Calculated properties

orthorhombic SmPtGa (Pnma) by r2SCAN meta-GGA -> width of hyperbolic range 0.00 eV, mean interband ε2 from 800 to 2500 nm 44
monoclinic K<sub>3</sub>Sb<sub>2</sub> (C2/c) by r2SCAN+rVV10 -> width of hyperbolic range 0.24 eV, mean interband ε2 from 800 to 2500 nm 1.2
Ni3IrZn4 (Pmmm) by r2SCAN meta-GGA -> width of hyperbolic range 0.00 eV, mean interband ε2 from 800 to 2500 nm 32
HfZrRhCu (Amm2) by r2SCAN meta-GGA -> width of hyperbolic range 0.00 eV, mean interband ε2 from 800 to 2500 nm 48